Crystal	Space group	Functional	Result
monoclinic Na2HTeSO5F3	P21/c	r2SCAN	electron effective mass along b 1.1 mₑ; electron effective mass along the c axis 2.6 mₑ
orthorhombic NaGaBr4	Pnma	r2SCAN+rVV10	electron effective mass along b 0.39 mₑ; a-axis electron effective mass 0.70 mₑ; electron effective mass along the c axis 0.71 mₑ
PaNF	R-3m	r2SCAN	m_e* (∥ ab) 8.1 mₑ; electron effective mass along the c axis 10 mₑ
orthorhombic CaYAgSe3	Cmcm	r2SCAN	a-axis electron effective mass 0.42 mₑ; electron effective mass along the c axis 1.4 mₑ; electron effective mass along b 1.7 mₑ